Compound	Space group	Method	Result
HfBCl	P-3m1	r2SCAN meta-GGA	unit cell volume 94.14 Å³; number of formula units Z 2
ordered Sn0.125Si0.375Ge0.5	P-4m2	DFT (PBEsol)	cell volume V 184.3 Å³; number of atoms in the cell 8
Sc4MgCu2Au	R-3m	r2SCAN meta-GGA	unit cell volume (hexagonal axes, Z = 3) 456.5 Å³
Li3AlCu12	Im-3m	SevenNet-l3i5 (machine-learned potential)	unit cell volume 387.6 Å³; number of formula units Z 2
PtPdGe2	Pmc2_1	DFT (PBE)	unit cell volume (8 atoms) 133.7 Å³; volume per atom 16.71 Å³
BaRu2AsP	I4mm	HSE06 hybrid DFT	unit cell volume 203.5 Å³; number of formula units Z 2
Cs2Pd2PtSe4	Fmmm	DFT (PBEsol)	unit cell volume 1017 Å³; number of formula units Z 4; volume per atom 28.24 Å³
sodium octafluorotantalate	C2/c	DFT (PBEsol)	unit cell volume 596.9 Å³; number of formula units Z 4
ordered ZrS1.5Se0.5	Pm	rVV10	unit cell volume (6 atoms) 143.3 Å³; volume per atom 23.88 Å³
ScAl2CON	R-3m	r2SCAN meta-GGA	volume of the conventional unit cell (hexagonal axes, 36 atoms) 400.3 Å³; volume per atom 11.12 Å³
TaNbN2	C2	DFT (PBEsol)	cell volume V 255.7 Å³; number of formula units Z 6
In24RhSi23O72	C2	r2SCAN meta-GGA	unit cell volume (Z = 2) 3226 Å³
GeSb2S2Te2	Cm	DFT (PBEsol)	unit cell volume (Z = 4) 784.3 Å³
ZrTa3C4	R-3m	r2SCAN meta-GGA	cell volume (hexagonal axes) 276.7 Å³; number of atoms in the cell 24
Na8IrPtO8	P4/m	DFT (PBEsol)	unit cell volume 237.2 Å³; number of atoms in the cell 18
UAsTe	P4/nmm	DFT-LDA	unit cell volume 140.0 Å³; number of formula units Z 2
LaBiFe2O6	R32	SevenNet-0 (machine-learned potential)	cell volume V (hexagonal axes) 373.4 Å³; number of formula units Z 3
WNbCrN3	Imm2	DFT (PBEsol)	cell volume (Z = 2) 116.8 Å³
Hg7SnP4Br6	P2_13	r2SCAN+rVV10	volume of the conventional unit cell (Z = 4) 1969 Å³
CrCu4	C2/m	r2SCAN+rVV10	volume of the conventional unit cell (10 atoms) 113.2 Å³
Pt2FeCo	Imm2	DFT (PBEsol)	unit cell volume (Z = 2) 105.9 Å³
La3Au3Bi2SbH3	R3	SevenNet-0+D3(BJ) (machine-learned potential)	unit cell volume (hexagonal axes, Z = 3) 761.2 Å³
Ba5As2O2	Ima2	r2SCAN+rVV10	volume of the unit cell (Z = 4) 1143 Å³
SrNbWO6	Amm2	r2SCAN meta-GGA	volume of the unit cell 1201 Å³; number of formula units Z 10; volume per atom 13.34 Å³
BaGa4C5	P21/m	r2SCAN+rVV10	cell volume V 1282 Å³; number of atoms in the cell 80
ordered Ga0.5Al0.5P0.5Sb0.5	P3m1	DFT (PBEsol)	unit cell volume 98.10 Å³; number of atoms in the cell 4; volume per atom 24.52 Å³
calcium bromide	C2/c	r2SCAN meta-GGA	cell volume 850.8 Å³; number of atoms in the cell 24
RaPd5	Pnma	r2SCAN meta-GGA	unit cell volume 504.7 Å³; number of atoms in the cell 24
Ti2MoAl	P4/mmm	WC	volume of the unit cell (Z = 1) 63.48 Å³; volume per atom 15.87 Å³
B2 RhAl	Pm-3m	TPSS	cell volume V 26.67 Å³; number of formula units Z 1; volume per atom 13.34 Å³
Cr7N	P4/nmm	r2SCAN meta-GGA	volume of the unit cell 957.6 Å³; number of formula units Z 10
LaAuZn2Ga	I4mm	r2SCAN+rVV10+SOC	conventional cell volume (10 atoms) 198.2 Å³